Simulation summary

LiRuGa2 (Fm-3m) / r2SCAN / optical reflectivity R at 450 nm: 58 % / optical reflectivity R at 550 nm: 60 % / optical reflectivity R at 633 nm: 62 % / optical reflectivity R at 650 nm: 62 %
V5Se4S4 (C2/m, #12) / HSE06 / computed direct band gap: 0.88 eV
InCeNa2Se4 (P2/m, #10) / HSE06 / computed Eg: 1.41 eV
Al2CO (Pna21, #33) / r2SCAN / bulk modulus: 165 GPa